Computed values

PBE run on GaAlN2 (P3m1), +2.4% biaxial strain in the (0001) plane finished: calculated band-gap energy = 2.57 eV
GW (G₀W₀@PBEsol) run on 2H-silicon carbide (P6₃mc), +1.6% (0001) biaxial strain finished: calculated band-gap energy = 3.25 eV; vs experiment: unstrained SiC (2H, P63mc): band gap 3.3 eV (298 K, indirect, approximate)
DD-r2SCANH with spin-orbit coupling run on Cs₂SrPbI₆ (P4/mmm) finished: calculated band-gap energy = 2.15 eV
PBE run on Zn₂STe (R3m), +1.5% (0001) biaxial strain finished: calculated band-gap energy = 0.44 eV; vs experiment: unstrained ZnS0.5Te0.5 (alloy): band gap 2.36 eV